Computed values

Crystal & Functional & Remark & Total thermal conductivity at 100 K [W/(m·K)] & Total thermal conductivity at 150 K [W/(m·K)] & Total thermal conductivity at 200 K [W/(m·K)] & Total thermal conductivity at 250 K [W/(m·K)] & Total thermal conductivity at 400 K [W/(m·K)] & Total thermal conductivity at 500 K [W/(m·K)] \\
\hline
amorphous nickel-titanium (65 at.% Ni and 35 at.% Ti) & r2SCAN & a learned potential made the glass; some cells are partly ordered; this method failed its lab check & 1.93 & 2.72 & 3.44 & 4.13 & 6.15 & 7.47 \\